DFT results

compound & space group & functional & result \\
\hline
Hg$_{3}$PuS$_{2}$Cl$_{6}$ & C2/m, no. 12 & r2SCAN+rVV10 & unit cell volume (24 atoms) 649.4 Å³ \\
KSrSb & P6$_{3}$/mmc, no. 194 & DFT-r2SCAN & cell volume 211.8 Å³; number of formula units Z 2 \\
Cs$_{2}$SCl$_{2}$Br$_{4}$ & I4/mmm, no. 139 & PET-OMat-S+D3(BJ) (machine-learned potential) & unit cell volume 587.7 Å³; number of formula units Z 2 \\
YRh$_{4}$P$_{2}$ & P4$_{2}$/mnm, no. 136 & DFT-r2SCAN & cell volume 210.0 Å³; number of atoms in the cell 14 \\
NaIn(TeO3)2 & Pbca & r2SCAN0 & cell volume V (80 atoms) 1188 Å³; volume per atom 14.85 Å³ \\
HgIr$_{2}$O$_{6}$ & C2/m, no. 12 & DFT-r2SCAN & cell volume V (Z = 2) 229.1 Å³ \\
AlPb$_{2}$NbO$_{6}$ & Pmm2, no. 25 & MACE-MPA-0 (machine-learned potential) & cell volume (10 atoms) 130.1 Å³; volume per atom 13.01 Å³ \\
Hg4Se3Te & P3m1 & PET-MAD-S 1.6 (machine-learned potential) & unit-cell volume 249.5 Å³; number of formula units Z 1; volume per atom 31.19 Å³ \\
La$_{4}$InN & Cmcm, no. 63 & DFT-r2SCAN & unit cell volume (24 atoms) 697.4 Å³; volume per atom 29.06 Å³ \\
Ag3Al & I4/mmm & DFT-PBE & unit cell volume 136.8 Å³; number of formula units Z 2 \\
Mg$_{3}$ZnO$_{4}$ & Cmmm, no. 65 & revPBE+U & cell volume 155.4 Å³; number of formula units Z 2 \\
LaNi$_{4}$Cu$_{2}$Al$_{6}$ & Immm, no. 71 & DFT-PBE & unit cell volume (26 atoms) 376.5 Å³ \\